{"compound": "Ba3Dy2O5Cl2", "space_group": "I4/mmm", "method": "r²SCAN", "Bader partial charge averaged over Ba sites [e]": 1.56, "Bader partial charge averaged over Dy sites [e]": 2.10, "Bader partial charge averaged over O sites [e]": -1.45, "Bader partial charge averaged over Cl sites [e]": -0.82}
{"compound": "MoVB3", "space_group": "Cmcm, orthorhombic", "method": "r²SCAN", "mean interband ε″ (800–2500 nm)": 54}